Ca3Cu2Au4 (C2/m); r2SCAN; states at the Fermi level per eV per atom of its element (Ca 3d) 0.28; states at the Fermi level per eV per atom of its element (Cu 3d) 0.067; states at the Fermi level per eV per atom of its element (Au 5d) 0.045
tetragonal scheelite VBiO4 (I41/a, no. 88), Va_O, growth conditions giving the lowest defect formation energy; r2SCAN with HSE06 band edges (remark: further charges may be stable); formation energy with Fermi level in mid gap -0.47 eV
melt-quenched amorphous Al0.5Hf0.5O0.7N0.7; r2SCAN+rVV10 (remark: a learned potential made the glass; this method failed its lab check; its conductivities tend to be low); Allen-Feldman thermal conductivity (100 K) 0.324 W/(m K); Allen-Feldman thermal conductivity (150 K) 0.466 W/(m K); Allen-Feldman thermal conductivity (200 K) 0.585 W/(m K); Allen-Feldman thermal conductivity (250 K) 0.677 W/(m K); Allen-Feldman thermal conductivity (400 K) 0.839 W/(m K); Allen-Feldman thermal conductivity (500 K) 0.892 W/(m K)
orthorhombic VGaO3 (Pnma, no. 62); r2SCAN+U; field gradient Vzz (Ga) 6.75 ×10²¹ V/m²; field gradient's asymmetry (Ga) 0.98; quadrupole coupling size (Ga) 27.9 MHz; highest NQR line (Ga) 16.0 MHz; field gradient Vzz (V) 4.62 ×10²¹ V/m²; field gradient's asymmetry (V) 0.67